First-principles data

Q: What does r2SCAN give for orthorhombic AlPdSc [Pnma, #62]?
A: The bare intraband plasma frequency ħω_p is 3.76 eV, the minimum unscreened ħω_p over polarizations is 2.81 eV, the lowest bulk plasmon energy is 13.63 eV, the plasmonic quality factor −ε$_{1}$/ε$_{2}$ at 633 nm is 0.10, the solar absorptance of an opaque sample is 40 % and the luminous transmittance T$_{lum}$ for a 10 nm thin film is 24 %.

Task: estimate the r2SCAN result for S incorporated on the As sublattice at the In$_{0.5}$Al$_{0.5}$As-on-In$_{0.5}$Ga$_{0.5}$As(001) interface (0.72×10¹⁴ per cm²).
Answer: interface segregation energy with respect to a bulk-like site in In$_{0.5}$Ga$_{0.5}$As 0.02 eV and interface segregation energy with respect to a bulk-like site in In$_{0.5}$Al$_{0.5}$As -0.07 eV

Task: estimate the r²SCAN+U result for mullite-type Mn$_{2}$BiO$_{5}$.
Answer: elastic stiffness C11 159 GPa, elastic stiffness C12 105 GPa, elastic stiffness C13 91.1 GPa, elastic stiffness C22 305 GPa, elastic stiffness C23 123 GPa and elastic stiffness C33 282 GPa

Task: estimate the r2SCAN result for Ca3MnN3 [P63/m].
Answer: elastic stiffness C11 143 GPa, elastic stiffness C12 62.6 GPa, elastic stiffness C13 47.5 GPa, elastic stiffness C33 191 GPa and elastic stiffness C44 53.8 GPa

Task: estimate the r2SCAN result for Au2ZnGa2 [P-3m1].
Answer: orbital-resolved DOS at E$_{F}$ for Au 5d (eV⁻¹ per Au atom) 0.074, orbital-resolved DOS at E$_{F}$ for Zn 3d (eV⁻¹ per Zn atom) 0.004, orbital-resolved DOS at E$_{F}$ for Ga 4s (eV⁻¹ per Ga atom) 0.11 and orbital-resolved DOS at E$_{F}$ for Ga 4p (eV⁻¹ per Ga atom) 0.25

Task: estimate the r²SCAN + SOC result for triclinic CrBi$_{14}$O$_{24}$ [P1, #1].
Answer: SOC-induced valence-band spin splitting 51 meV, conduction band spin-splitting energy 30 meV and linear spin-splitting coefficient of the conduction band 0.12 eV Å

Task: estimate the r2SCAN result for hexagonal Ni$_{6}$ZrGe$_{6}$ [P6/mmm, #191].
Answer: Ni quadrupolar coupling constant C$_{Q}$ (absolute value) 9.62 MHz and position of the highest-frequency peak in the nickel NQR spectrum 5.22 MHz

Task: estimate the r2SCAN result for tetragonal Hf$_{2}$MgSc [P4mm, #99].
Answer: ρλ product along the least favorable axis 55.3 ×10⁻¹⁶ Ω m²

Task: estimate the r2SCAN result for Mg2PdGa6 [C2/m].
Answer: Im ε$_{inter}$ at ħω = 3 eV 14 and Im ε$_{inter}$ at ħω = 5 eV 4.5

Q: What does r²SCAN+rVV10 give for monoclinic SnZn$_{2}$GeN$_{4}$ [Pc, #7]?
A: The net spin moment is 0.00 Bohr magnetons per atom.

Task: estimate the r2SCAN result for monoclinic Co$_{6}$Fe [C2/m, #12].
Answer: shear modulus 110 GPa, E 279 GPa, Poisson coefficient 0.27, density ρ 8.76 g/cm3, B 204 GPa and A$_{U}$ 1.0

Q: What does r2SCAN give for tetragonal AlZnPt$_{2}$ [I4/mmm, #139]?
A: The calculated band-gap energy is 0.00 eV.

Q: What does r²SCAN+rVV10 give for the 193Ir Mössbauer resonance in MnIrBr6 [P-31m]?
A: The isomer shift (IS) at the Ir site relative to Ir metal is -1.58 mm/s.

Q: What does HSE06 give for the O 1s core level of YAlO3 [Pnma]?
A: The binding energy below the valence band edge is 526.62 eV.

Task: estimate the PBEsol result for Lu2NSeF [C2/m].
Answer: atomic volume 17.0 Å³ per atom

Task: estimate the r2SCAN result for cubic TiCu$_{3}$NaSe$_{4}$ [P-43m, #215].
Answer: V$_{zz}$ at the Se nucleus -10.2 ×10²¹ V/m² and Se quadrupolar asymmetry parameter η$_{Q}$ 0.00